{"formula": "Ca2IrZnC", "sg": "P4/mmm", "xc": "r²SCAN", "remark": "metallic, and in good metals electrons carry most of the heat", "B/G ratio": 1.75, "longitudinal sound velocity [km s⁻¹]": 4.94, "transverse wave speed cT [km s⁻¹]": 2.81, "mean sound speed [km s⁻¹]": 3.12, "Debye characteristic temperature [K]": 343, "κL,min [W/(m·K)]": 0.80}
{"formula": "Ba2SeS6", "sg": "P-1", "xc": "r2SCAN+rVV10", "B/G ratio": 2.45, "longitudinal sound velocity [km s⁻¹]": 3.52, "transverse wave speed cT [km s⁻¹]": 1.81, "mean sound speed [km s⁻¹]": 2.03, "Debye characteristic temperature [K]": 200, "κL,min [W/(m·K)]": 0.44}
{"formula": "Ir2Al8Ge", "sg": "C2/m", "xc": "r²SCAN", "remark": "metallic, and in good metals electrons carry most of the heat", "B/G ratio": 1.69, "longitudinal sound velocity [km s⁻¹]": 6.09, "transverse wave speed cT [km s⁻¹]": 3.51, "mean sound speed [km s⁻¹]": 3.89, "Debye characteristic temperature [K]": 465, "κL,min [W/(m·K)]": 1.2}
{"formula": "MnAu7", "sg": "Fm-3m, no. 225", "xc": "r²SCAN", "remark": "metallic, and in good metals electrons carry most of the heat", "B/G ratio": 8.08, "longitudinal sound velocity [km s⁻¹]": 3.13, "transverse wave speed cT [km s⁻¹]": 1.02, "mean sound speed [km s⁻¹]": 1.16, "Debye characteristic temperature [K]": 134, "κL,min [W/(m·K)]": 0.43}
{"formula": "Ba2In5Ge3", "sg": "P-4m2, no. 115", "xc": "r²SCAN", "remark": "metallic, and in good metals electrons carry most of the heat", "B/G ratio": 2.66, "longitudinal sound velocity [km s⁻¹]": 3.25, "transverse wave speed cT [km s⁻¹]": 1.63, "mean sound speed [km s⁻¹]": 1.83, "Debye characteristic temperature [K]": 179, "κL,min [W/(m·K)]": 0.39}
{"formula": "KYbP2O7", "sg": "P21/c, no. 14", "xc": "r²SCAN", "B/G ratio": 1.50, "longitudinal sound velocity [km s⁻¹]": 4.31, "transverse wave speed cT [km s⁻¹]": 2.56, "mean sound speed [km s⁻¹]": 2.83, "Debye characteristic temperature [K]": 340, "κL,min [W/(m·K)]": 0.85}
{"formula": "PtSe", "sg": "P42/mmc", "xc": "r²SCAN", "B/G ratio": 4.67, "longitudinal sound velocity [km s⁻¹]": 3.80, "transverse wave speed cT [km s⁻¹]": 1.55, "mean sound speed [km s⁻¹]": 1.76, "Debye characteristic temperature [K]": 188, "κL,min [W/(m·K)]": 0.49}
{"formula": "Y8SbAs3Te4", "sg": "R-3m, no. 166", "xc": "r2SCAN+rVV10", "remark": "metallic, and in good metals electrons carry most of the heat", "B/G ratio": 1.60, "longitudinal sound velocity [km s⁻¹]": 4.70, "transverse wave speed cT [km s⁻¹]": 2.74, "mean sound speed [km s⁻¹]": 3.04, "Debye characteristic temperature [K]": 301, "κL,min [W/(m·K)]": 0.62}